Q: What does vdW-DF-C09 give for a neutral O interstitial in Fe2Co2PtNi3 (Pmm2) (32-atom cell, from the pure elements) (remark: doubtful: it includes the strain energy of another functional's geometry)?
A: The formation energy is -1.0 eV.

Task: estimate the r2SCAN+rVV10 with HSE06 band edges result for Nb(110) on LaOBr(001) (matlockite structure).
Answer: electron Schottky barrier 1.15 eV

Task: estimate the r²SCAN result for Sc3HfIr2 (Pmc21).
Answer: ratio of absorption cross-section to particle volume for a small sphere suspended in water at wavelengths of 400 to 700 nm 14 μm²/μm³ and ratio of absorption cross-section to particle volume for a small sphere suspended in water at wavelengths of 700 to 1350 nm 6.0 μm²/μm³

Q: What does r²SCAN give for the neptunium cobalt germanide NpCo₂Ge₂ (I4/mmm)?
A: The Np 6d partial density of states at the Fermi level per eV per Np atom is 0.38, the Np 5f partial density of states at the Fermi level per eV per Np atom is 0.42, the Co 3d partial density of states at the Fermi level per eV per Co atom is 0.60, the Ge 4s partial density of states at the Fermi level per eV per Ge atom is 0.024 and the Ge 4p partial density of states at the Fermi level per eV per Ge atom is 0.17.